DFT results

| formula | symmetry | functional | remark | energy difference ΔE with respect to the P42/mnm phase [meV atom⁻¹] |
|---|---|---|---|---|
| CO2 | Pa-3 | B1WC | doubtful: it includes the strain energy of another functional's geometry | -7.44 |